Simulation summary

Task: estimate the PET-OMat-S (machine-learned potential) result for orthorhombic Ag4 Ca1 Mg1 S8 Si2 (Amm2).
Answer: min. optical phonon freq. at Γ (imag. as negative) 31.10 cm⁻¹

Task: estimate the PET-MAD-S 1.6 (machine-learned potential) result for rhombohedral Ag1 Ga1 Zn2 (R3m) (+1.12% [1-100]/[11-20] shear strain).
Answer: min. optical phonon freq. at Γ (imag. as negative) 54.87 cm⁻¹

Q: What does r²SCAN give for rhombohedral Ca2 Nb1 O6 Sc1 (R-3) (at the lattice parameters of Sr2ScNbO6)?
A: The min. optical phonon freq. at Γ (imag. as negative) is -66.45 cm⁻¹.

Task: estimate the GGA-PBEsol result for monoclinic Cu2 K1 Rb1 Te4 Zr1 (P2).
Answer: min. optical phonon freq. at Γ (imag. as negative) 54.57 cm⁻¹

Task: estimate the r²SCAN result for Mg2Cd5STe6 (R3m) (+1.2% biaxial strain in the (0001) plane).
Answer: min. optical phonon freq. at Γ (imag. as negative) 17.67 cm⁻¹

Task: estimate the r²SCAN result for GeSi3 (P3m1) (at 4 GPa).
Answer: min. optical phonon freq. at Γ (imag. as negative) 87.67 cm⁻¹ and basal-plane (⊥ c) lattice thermal conductivity at T = 300 K 95.20 W/mK
Experiment gives Si0.75Ge0.25 (alloy, amorphous) a thermal conductivity of 0.76 W/(m K) (298 K, cross-plane, sputtered film).

Q: What does HSE give for NbCo4Al (F-43m)?
A: The min. optical phonon freq. at Γ (imag. as negative) is -35.52 cm⁻¹.

Q: What does HSE give for trigonal Ir1 Rh1 Se6 Sr1 (P312)?
A: The min. optical phonon freq. at Γ (imag. as negative) is -41.02 cm⁻¹.

Task: estimate the PET-MAD-S 1.6 (machine-learned potential) result for orthorhombic ordered BaMg0.5Cd1.5Ge2 (C222).
Answer: min. optical phonon freq. at Γ (imag. as negative) 32.49 cm⁻¹

Q: What does GGA-PBEsol give for cubic ordered Cd0.75Zn0.25S (P-43m) (under 6 GPa)?
A: The min. optical phonon freq. at Γ (imag. as negative) is 37.47 cm⁻¹, the lattice thermal conductivity at 300 K, averaged over x, y and z is 4.245 W/mK and the average lattice thermal conductivity of the isotopically pure crystal at 300 K is 4.344 W/mK.

Q: What does r²SCAN give for orthorhombic Ag1 Ca6 Pt1 (Amm2) (uniaxial strain ε = +2.25% along [010])?
A: The min. optical phonon freq. at Γ (imag. as negative) is 55.99 cm⁻¹.

Task: estimate the r²SCAN+D3(BJ) result for hexagonal ordered GaSe0.75S0.25 (P63mc) (+2.4% biaxial strain parallel to (0001), zero out-of-plane strain).
Answer: min. optical phonon freq. at Γ (imag. as negative) 11.52 cm⁻¹

Task: estimate the GGA-PBEsol result for hexagonal Al6 Ge2 Rh1 (P-62m).
Answer: min. optical phonon freq. at Γ (imag. as negative) 85.50 cm⁻¹, phonon contribution to the basal-plane electrical resistivity at 300 K 21.32 μΩ cm, ρc (phonon-limited, 300 K) 8.295 μΩ cm, electron-phonon coupling parameter 0.324 and electron mean free path λ (300 K) 13.80 nm

Task: estimate the MACE-MPA-0 (machine-learned potential) result for Ti4NbC4 (I4/m).
Answer: min. optical phonon freq. at Γ (imag. as negative) 166.5 cm⁻¹

Q: What does MACE-MPA-0 (machine-learned potential) give for tetragonal Al2 C1 O1 (P-4m2)?
A: The min. optical phonon freq. at Γ (imag. as negative) is 282.1 cm⁻¹.

Task: estimate the PET-OMAD-S (machine-learned potential) result for tetragonal ordered AlAs0.5Sb0.5 (P-4m2).
Answer: min. optical phonon freq. at Γ (imag. as negative) 78.53 cm⁻¹, lattice thermal conductivity at 300 K, averaged over x, y and z 36.47 W/mK, basal-plane (⊥ c) lattice thermal conductivity at T = 300 K 37.71 W/mK, phonon thermal conductivity along the c-axis at 300 K 33.99 W/mK and average lattice thermal conductivity of the isotopically pure crystal at 300 K 37.03 W/mK

Q: What does GGA-PBEsol give for cubic Ga1 Hf1 Rh1 Ru1 (F-43m) (ε_biax = +3% in the (001) plane)?
A: The min. optical phonon freq. at Γ (imag. as negative) is 152.9 cm⁻¹.

Q: What does HSE give for La2NiZn (Amm2) (at 6 GPa)?
A: The min. optical phonon freq. at Γ (imag. as negative) is 56.13 cm⁻¹.

Task: estimate the r²SCAN result for trigonal Gd2 In1 Pd6 (P-3m1).
Answer: min. optical phonon freq. at Γ (imag. as negative) 59.78 cm⁻¹

Q: What does PET-MAD-S 1.6 (machine-learned potential) give for rhombohedral Hg1 In1 P1 Te1 (R3m) (ε_biax = +1.5% in the (10-10) plane)?
A: The min. optical phonon freq. at Γ (imag. as negative) is 33.96 cm⁻¹.

Q: What does GGA-PBEsol give for orthorhombic ordered SnS0.25Se0.75 (Pmmm)?
A: The min. optical phonon freq. at Γ (imag. as negative) is -71.45 cm⁻¹.

Task: estimate the LDA result for tetragonal Hf1 N2 S1 Ti1 (I4mm) (ε_biax = +1% in the (001) plane).
Answer: min. optical phonon freq. at Γ (imag. as negative) 68.22 cm⁻¹

Task: estimate the PET-OMat-S (machine-learned potential) result for cubic N1 Ni6 Zn2 (Fm-3m).
Answer: min. optical phonon freq. at Γ (imag. as negative) 109.2 cm⁻¹

Task: estimate the HSEsol result for NbC (Cmcm).
Answer: min. optical phonon freq. at Γ (imag. as negative) 204.7 cm⁻¹

Q: What does GGA-PBEsol give for Li3OsO4 (C2/m) (remark: not the ground state)?
A: The min. optical phonon freq. at Γ (imag. as negative) is 198.8 cm⁻¹.

Task: estimate the PET-OMat-S+D3(BJ) (machine-learned potential) result for rhombohedral ordered GaSe0.5S0.5 (R3m).
Answer: min. optical phonon freq. at Γ (imag. as negative) 58.67 cm⁻¹

Q: What does HSE12+SOC give for Na3TeF (Pm-3m) (-2.4% biaxial strain in the (001) plane, other dimensions held)?
A: The min. optical phonon freq. at Γ (imag. as negative) is 117.7 cm⁻¹.

Task: estimate the r²SCAN result for orthorhombic Al2 Ga3 In1 N6 (Pmm2).
Answer: min. optical phonon freq. at Γ (imag. as negative) 97.57 cm⁻¹, lattice thermal conductivity at 300 K, averaged over x, y and z 63.21 W/mK and average lattice thermal conductivity of the isotopically pure crystal at 300 K 65.89 W/mK

Task: estimate the SevenNet-0 (machine-learned potential) result for TiNbCoSi2 (I-4m2).
Answer: min. optical phonon freq. at Γ (imag. as negative) 32.57 cm⁻¹

Task: estimate the PET-MAD-S 1.6+D3(BJ) (machine-learned potential) result for In3Al2AsSb4 (R3m) (at 1 GPa).
Answer: min. optical phonon freq. at Γ (imag. as negative) 24.87 cm⁻¹

Q: What does GGA-PBEsol give for cubic ordered Mg0.75Zn0.25O (P-43m) (under 8 GPa)?
A: The min. optical phonon freq. at Γ (imag. as negative) is 172.5 cm⁻¹, the lattice thermal conductivity at 300 K, averaged over x, y and z is 38.60 W/mK and the average lattice thermal conductivity of the isotopically pure crystal at 300 K is 41.77 W/mK.

Q: What does rVV10 give for trigonal I6 Mg1 Pb2 (P-31m)?
A: The min. optical phonon freq. at Γ (imag. as negative) is 14.27 cm⁻¹.